Calculated properties

crystal & space group & method & formation energy relative to the convex hull [meV/atom] & cohesive energy (E$_{coh}$) [eV/atom] & DOS at the Fermi level [per eV per atom] & γ$_{bare}$ [mJ/(mol K²)] & calculated density [g/cm^3] \\
\hline
Rh$_4$Mn$_3$Nb & P4/mmm & DFT (r2SCAN) & 0.0 & 5.26 & 0.25 & 4.72 & 9.52 \\